Crystal; Symmetry; System; Theory; Remark; Result
orthorhombic BaZn2As2; -; zinc self-interstitial (Zn_i), defect formation energy minimized over growth conditions; r2SCAN with HSE06 band edges; further charges may be stable; "E_form at the VBM (q = +2) 1.21 eV; E_form at the VBM (q = +1) 1.68 eV"
ordered Mg0.25Cd0.25Zn0.5Se; I-42m, tetragonal; cadmium-on-zinc antisite defect (Cd_Zn), defect formation energy minimized over growth conditions; r2SCAN+rVV10 with HSE06 band edges; -; E_form at the VBM (q = 0) -0.01 eV
Cu4SiP8; I41/a; O on P's site, site 16f at 0.09 0.14 0.37, in the growth that favours it most; r2SCAN with HSE06 band edges; -; "E_form at the VBM (q = +1) 2.21 eV; E_form at the VBM (q = 0) 3.79 eV; E_form at the VBM (q = -1) 4.21 eV"
Y2(CO3)3; I2_13, cubic; chlorine atom occupying an oxygen lattice site (Cl_O), 12b position, fractional coordinates 0.48, 0, 0.25, optimal growth conditions for forming the defect; r2SCAN with HSE06 band edges; further charges may be stable; "E_form at the VBM (q = +1) -1.92 eV; E_form at the VBM (q = 0) 2.29 eV; E_form at the VBM (q = -1) 6.82 eV"